Computed values

According to GW (G₀W₀@r2SCAN), CdAlAsSe [R3m, rhombohedral] has a calculated bandgap of 2.33 eV.

According to r²SCAN, the molybdenum silver silicide Mo3Ag2Si5 [P4mm, tetragonal] has a calculated bandgap of 0.00 eV.

At the HSE level, Ac2GeI2 [R-3m, rhombohedral] shows a calculated bandgap of 0.87 eV.

At the HSE level, intermetallic RhSnBi [F-43m, cubic] shows a calculated bandgap of 0.00 eV.

According to r2SCAN50, PbHfSe3 [Pm-3m] has a calculated bandgap of 2.87 eV.

According to r²SCAN, sulvanite-type copper vanadium telluride has a calculated bandgap of 0.75 eV.

According to HSE, intermetallic Nb3Zn [Pm-3n, cubic] has a calculated bandgap of 0.00 eV.

In experiments on As2S5 (amorphous), the optical gap is 2.2 eV (optical absorption edge). At the HSE level, arsenic pentasulfide (As2S5) [Fdd2, orthorhombic] shows a calculated bandgap of 2.98 eV.